At the rVV10 level, orthorhombic ordered Ba0.5Sr0.5AuGaSn2 in Amm2, no. 38 (remark: doubtful) shows a D(E) averaged from about 0.2 eV below to about 0.2 eV above EF of 0.374 states/eV per atom.
According to r²SCAN, orthorhombic YMo2Co10 in Immm, no. 71 has a ρ of 8.72 g/cc, a formation energy with respect to competing phases of 91 meV atom⁻¹, an E_coh per atom of 4.78 eV/atom and a D(EF) of 0.87 per eV per atom.
According to r²SCAN shifted to the HSE06 gap, monoclinic yttrium sulfate hydroxide (Y(SO4)(OH)) in P2_1/c, no. 14 has a photon energy hν at the 1 per micron onset of direct absorption of 7.68 eV, a calculated optical absorption onset relative to Eg of 0.12 eV, a photon energy hν at the 10 per micron onset of direct absorption of 7.92 eV, a direct-transition absorption coefficient α(589 nm) of 0.00 per μm and a maximum theoretical PV efficiency for a 0.5-micrometer-thick absorber (direct absorption only) of 0.0 %.
According to HSE06 + spin-orbit coupling, AlAs0.875P0.125/AlAs0.6875P0.3125 on GaAs(001) has a CBO (AlAs0.6875P0.3125 − AlAs0.875P0.125) of -0.106 eV, a VBO (AlAs0.875P0.125 − AlAs0.6875P0.3125) of 0.062 eV, a calculated Eg(AlAs0.875P0.125) of 1.974 eV and a calculated Eg(AlAs0.6875P0.3125) of 1.930 eV.
According to r²SCAN, orthorhombic calcium titanium trioxide has an elastic constant C11 of 329 GPa, an elastic constant C12 of 113 GPa, an elastic constant C13 of 132 GPa, an elastic constant C22 of 349 GPa, an elastic constant C23 of 114 GPa and an elastic constant C33 of 323 GPa.
According to r²SCAN+rVV10 with HSE06 band edges, a sulfur vacancy defect (Vac_S) in triclinic AuPS4 in P-1, no. 2 (site 2i at 0.19 0.77 0.48, in the growth that favours it most) (remark: From another starting structure this defect rearranged the whole cell, so a lower form exists, its energies are upper limits, and its levels may be wrong) has a midgap formation energy of 1.41 eV.
At the r²SCAN level, monoclinic Bi6MgO7(PO4)2 in C2, no. 5 shows a B/G ratio of 1.92, a longitudinal elastic wave velocity (vl) of 3.48 km s⁻¹, a shear-wave speed cs of 1.93 km s⁻¹, a Debye velocity of 2.15 km s⁻¹, a Debye temperature θD of 263 K and a minimum phonon thermal conductivity of 0.69 W/m-K.
According to r²SCAN, YRh2Al3 in P6/mmm has a shortest Rh–Al distance of 2.56 angstrom and a shortest Y–Rh distance of 3.10 angstrom.